Task: estimate the GFN1-xTB (tight binding) result for rhombohedral indium gallium aluminum phosphide (InGa₄Al₂P₇) [R3m].
Answer: conventional cell volume (hexagonal axes) 946.4 Å³ and number of formula units Z 3

Task: estimate the r2SCAN meta-GGA result for tetragonal intermetallic Sc₂Ni₂Sn [P4/mbm].
Answer: conventional cell volume (Z = 2) 168.3 Å³